rVV10 run on Zr₃Se₂ (space group I4/mmm) finished: unit cell volume = 225.2 Å³, number of formula units Z = 2
r2SCAN meta-GGA run on VMo₂Cr (space group P4/nmm) finished: unit cell volume (Z = 2) = 116.1 Å³
PET-OMAD-S (machine-learned potential) run on Ag₇Cu (space group P4/mmm) finished: unit cell volume (Z = 1) = 127.7 Å³
rVV10 run on W₂MoN₃ (space group P3m1) finished: cell volume V (12 atoms) = 145.4 Å³, volume per atom = 12.12 Å³
PET-MAD-S 1.6 (machine-learned potential) run on BaCaZrHfO₆ (space group F4̄3m) finished: unit cell volume = 569.0 Å³, number of formula units Z = 4
DFT (PBE) run on GeSiC₂ (space group P6₃mc) finished: unit-cell volume = 91.36 Å³, number of formula units Z = 2
MACE-MPA-0+D3(BJ) (machine-learned potential) run on Lu2Se3 (space group R-3c) finished: cell volume (hexagonal axes) = 790.2 Å³, number of formula units Z = 6
r2SCAN+rVV10 run on CuScTe₂ (space group P3m1) finished: cell volume (4 atoms) = 102.2 Å³, volume per atom = 25.56 Å³
DFT (PBEsol) run on TiNbMo5 (space group Fmm2) finished: unit-cell volume (Z = 4) = 439.2 Å³, volume per atom = 15.69 Å³
GFN1-xTB (tight binding) run on 3R-MoS₂ (remark: doubtful: it relaxed to a cell whose proportions differ from the given one's by over 8%) finished: volume of the conventional unit cell (hexagonal axes, Z = 3) = 160.1 Å³
DFT (PBE) run on InB₂Al₃N₆ (space group P1) finished: unit-cell volume = 123.0 Å³, number of formula units Z = 1
revTPSS run on SiI4 (space group Pa-3) (remark: it relaxed far from the starting structure) finished: volume of the conventional unit cell = 2824 Å³, number of atoms in the cell = 40, volume per atom = 70.59 Å³
B3LYP run on (NH4)6Sb4(SO4)3F12 (space group P3) (remark: it relaxed far from the starting structure) finished: unit cell volume = 2081 Å³, number of atoms in the cell = 183
r2SCAN meta-GGA run on Y₄TaN₅ (space group I4) finished: volume of the unit cell = 273.8 Å³, number of formula units Z = 2
r2SCAN+rVV10 run on RuTeSe (space group P2₁3) finished: cell volume V = 237.4 Å³, number of formula units Z = 4, volume per atom = 19.78 Å³
r2SCAN meta-GGA run on Ba₃In₂Pb₂ (space group Immm) finished: unit cell volume (14 atoms) = 553.1 Å³
DFT (PBEsol) run on GaAlP₂ (space group R3̄m) finished: cell volume (hexagonal axes) = 493.5 Å³, number of formula units Z = 6
DFT (PBEsol) run on L12 LaTl₃ finished: cell volume V = 110.1 Å³, number of atoms in the cell = 4, volume per atom = 27.51 Å³
r2SCAN meta-GGA run on BaSiBi₂ (space group P1̄) finished: unit cell volume = 2762 Å³, number of formula units Z = 20
HSE12 run on Co₆ZnCd₂Si₃ (space group Cmmm) finished: unit-cell volume (24 atoms) = 282.2 Å³, volume per atom = 11.76 Å³
r2SCAN+D3(BJ)-ATM run on In₃AsSb₂ (space group Imm2) finished: unit cell volume (12 atoms) = 389.5 Å³
HSE06 hybrid DFT run on YCu3Si2 (space group Cmmm) finished: volume of the unit cell (Z = 2) = 177.6 Å³
r2SCAN meta-GGA run on Li₃Au₂As₂ (space group R3̄m) finished: unit-cell volume (hexagonal axes) = 382.2 Å³, number of atoms in the cell = 21
DFT (PBEsol) run on Cd₄AlGa₃As₄S₄ (space group R3m) finished: volume of the unit cell (hexagonal axes, 48 atoms) = 1131 Å³, volume per atom = 23.56 Å³
r2SCAN meta-GGA run on LiHf₂AsS₃ (space group P2₁/m) finished: unit-cell volume = 301.7 Å³, number of atoms in the cell = 14, volume per atom = 21.55 Å³
HSE06+D3(BJ) run on C10H6B2F4N4 (space group C2/m) finished: volume of the unit cell = 552.1 Å³, number of formula units Z = 2
DFT (PBEsol) run on HfNbCN (space group R3m) finished: unit cell volume (hexagonal axes, 12 atoms) = 135.0 Å³, volume per atom = 11.25 Å³
SevenNet-0 (machine-learned potential) run on Ga₂FeAsS₃ (space group Cm) (remark: not the ground state) finished: unit cell volume (Z = 2) = 323.4 Å³
MACE-MPA-0 (machine-learned potential) run on GaScO₃ (space group R3c) finished: cell volume V (hexagonal axes, Z = 6) = 328.6 Å³
DFT-LDA run on TlBiS2 (space group R-3m) finished: unit-cell volume (hexagonal axes) = 301.1 Å³, number of atoms in the cell = 12, volume per atom = 25.09 Å³
DFT (PBE) run on Sr₄Bi₂O (space group I4/mmm) finished: cell volume V = 451.6 Å³, number of atoms in the cell = 14
HSE06 hybrid DFT run on Li₂Be₂PBi (space group P4mm) finished: unit-cell volume = 95.44 Å³, number of atoms in the cell = 6, volume per atom = 15.91 Å³